Simulation summary

Q: What does DFT (r2SCAN) give for monoclinic Mg2TiPd8 [No. 12]?
A: The energy above the hull (EAH) is 54 meV atom⁻¹, the cohesive energy is 4.25 eV per atom, the DOS at the Fermi level is 0.53 per eV per atom, the γ_band is 13.8 mJ/(mol K²) and the density is 9.43 g/cm3.

Q: What does PBEsol+DMFT give for orthorhombic La4CoSb2 [No. 65]?
A: The γ is 12.348 mJ/(mol K²).

Q: What does PBEsol+DMFT give for orthorhombic Ti4Zn [No. 69]?
A: The γ is 19.615 mJ/(mol K²).

Task: estimate the DFT (r2SCAN) result for tetragonal HfZr6In [No. 123].
Answer: energy above the hull (EAH) 50 meV atom⁻¹, cohesive energy 5.47 eV per atom, DOS at the Fermi level 1.19 per eV per atom, γ_band 22.56 mJ/(mol K²), density 7.64 g/cm3 and E_form (SOC) -0.113 eV per atom